Simulation summary

LaOBr (lanthanum oxybromide) (P4/nmm), under 1 GPa / optB88-vdW / wavenumber of the lowest-lying optical phonon at the Brillouin zone centre (negative if imaginary): 98.92 cm^-1
C4H2KN3O (P21/c) / r2SCAN+rVV10 / shortest N–H bond length: 1.01 Å / shortest C–N bond length: 1.17 Å / shortest C–O bond length: 1.26 Å / nearest-neighbour C–C distance: 1.39 Å / shortest K–O bond length: 2.68 Å